Task: estimate the phonons alone in r²SCAN, at 300 K result for WC-type molybdenum phosphide.
Answer: mean free path of electrons at 300 K in r2SCAN 10.7 nm

Task: estimate the phonons alone in r²SCAN, at 300 K result for ScBH (R-3m).
Answer: mean free path of electrons at 300 K in r2SCAN 8.1 nm

Q: What does phonons alone in r²SCAN, at 300 K give for LaPd2Al3 (P6/mmm)?
A: The mean free path of electrons at 300 K in r2SCAN is 9.0 nm.

Q: What does phonons alone in r²SCAN, at 300 K give for SrCu2Si2 (I4/mmm)?
A: The mean free path of electrons at 300 K in r2SCAN is 12.7 nm.